{"formula": "trigonal BBrO3Pb2", "sg": "No. 150", "case": "vacant oxygen site", "xc": "DD-RSH-CAM", "remark": "further charges may be stable", "(0/2+) defect level above the top of the valence band [eV]": 3.05, "(0/2+) defect level below the bottom of the conduction band [eV]": 2.21}
{"formula": "orthorhombic Ba2O4Si", "sg": "No. 62", "case": "vacant oxygen site, 4c lattice site at (0.49, 0.25, 0.58) in reduced coordinates", "xc": "HSE06", "remark": "further charges may be stable; From another starting structure this defect rearranged the whole cell, so a lower form exists, its energies are upper limits, and its levels may be wrong", "acceptor ionization energy (-/0) [eV]": 5.99, "(-/0) defect level below the bottom of the conduction band [eV]": 0.43, "(2-/-) defect level above the top of the valence band [eV]": 6.01, "(2-/-) defect level below the bottom of the conduction band [eV]": 0.41}
{"formula": "diamond cubic Si", "case": "sulfur-tin pair (S_Si–Sn_Si)", "xc": "r2SCAN", "(+/2+) defect level above the top of the valence band [eV]": 0.30, "(0/+) defect level above the top of the valence band [eV]": 0.64}
{"formula": "trigonal Ca2O3Sr", "sg": "No. 164", "case": "vacant oxygen site, Wyck. 1b, frac. coords. 0 0 0.5", "xc": "HSE06", "remark": "further charges may be stable", "(+/2+) defect level above the top of the valence band [eV]": 2.28, "(+/2+) defect level below the bottom of the conduction band [eV]": 2.72, "(0/+) defect level above the top of the valence band [eV]": 3.85, "donor ionization energy (0/+) [eV]": 1.15}
{"formula": "triclinic F2O3Te2", "sg": "No. 2", "case": "native tellurium interstitial", "xc": "HSE06", "(4-/3-) defect level above the top of the valence band [eV]": 3.99, "(4-/3-) defect level below the bottom of the conduction band [eV]": 0.67}
{"formula": "zircon (O4SiZr)", "case": "fluorine-phosphorus pair (F_O–P_Si)", "xc": "r2SCAN", "(0/2+) defect level above the top of the valence band [eV]": 3.03}
{"formula": "La2O2Se", "sg": "P-3m1", "case": "Mg on La's site", "xc": "HSE06", "remark": "further charges may be stable", "acceptor ionization energy (-/0) [eV]": 0.34, "(-/0) defect level below the bottom of the conduction band [eV]": 3.04}
{"formula": "HgZn2Se3", "sg": "Cc", "case": "Zn vacancy, site 4a at 0.0 0.25 0.51", "xc": "r2SCAN+rVV10 with HSE06 band edges", "(0/2+) defect level above the top of the valence band [eV]": 0.12, "(0/2+) defect level below the bottom of the conduction band [eV]": 1.31, "(2-/0) defect level above the top of the valence band [eV]": 0.40, "(2-/0) defect level below the bottom of the conduction band [eV]": 1.03}
{"formula": "tetragonal AgCuGeHgS4", "sg": "No. 82", "case": "substitutional vanadium impurity at the copper site", "xc": "r2SCAN with HSE06 band edges", "remark": "further charges may be stable", "(+/2+) defect level above the top of the valence band [eV]": 0.84, "(+/2+) defect level below the bottom of the conduction band [eV]": 0.20}
{"formula": "antiperovskite Sr3SnO", "sg": "Pm-3m", "case": "Sn vacancy", "xc": "r2SCAN+rVV10 with HSE06 band edges", "remark": "further charges may be stable", "(+/2+) defect level above the top of the valence band [eV]": 0.15, "(+/2+) defect level below the bottom of the conduction band [eV]": 0.00, "(0/+) defect level above the top of the valence band [eV]": 0.16, "donor ionization energy (0/+) [eV]": 0.00}
{"formula": "orthorhombic BaTe4Y2", "sg": "No. 62", "case": "substitutional iodine impurity at the tellurium site, 4c lattice site at (0.37, 0.25, 0.53) in reduced coordinates", "xc": "HSE06", "(0/+) defect level above the top of the valence band [eV]": 1.38, "donor ionization energy (0/+) [eV]": 0.03}
{"formula": "rutile SnO2", "sg": "P42/mnm", "case": "Al on Sn's site next to a vacancy of O", "xc": "r2SCAN", "remark": "at or just beyond a band edge in HSE06", "(0/+) defect level above the top of the valence band [eV]": 1.89}